DFT results

Ir5FeW4 [P4/mmm] by r2SCAN => net moment per formula unit 0.00 μB
PtAlGe [F-43m] by r2SCAN => net moment per formula unit 0.00 μB
L12 Pd3Co by WC => net magnetic moment 3.15 μB/formula unit
MgK2SbI [P63/mmc] by optB86b-vdW => magnetic moment per formula unit 0.00 μB
Co3GeSi5 [P3m1] by r2SCAN => net magnetic moment 0.00 μB per formula unit
LaMgSb [P4/nmm] by r2SCAN => magnetic moment 0.4 μB per formula unit
Nb2CSb2 [R-3m] by vdW-DF-cx => net magnetic moment 0.00 μB per formula unit
TiNp2Rb2S6 [C2/m] by r2SCAN+rVV10 => magnetic moment per formula unit 8.00 μB
Sr2LiO2Cl [R-3m] by r2SCAN => net magnetic moment 0.00 μB per formula unit
nickel(III) phosphate [C2/c] by r2SCAN => total spin moment per formula unit 1.01 μB
WFePb2O6 [R-3] by r2SCAN+rVV10 => total magnetic moment per formula unit 4.0 Bohr magnetons
AlGaHf2 [P21/c] by r2SCAN => magnetic moment per formula unit 0.00 μB
orthorhombic La4310 [Cmce] by r2SCAN (remark: the magnetic order is undecided) => magnetic moment 4.00 μB/formula unit
InPt2Ge [Pmmn] by r2SCAN+rVV10 => magnetic moment 0.00 μB per formula unit
nickel dioxide [Fd-3m] by r2SCAN+U => total magnetic moment per formula unit 0.00 μB
TaRb3O4 [R3m] by r2SCAN => magnetic moment 0.00 μB/formula unit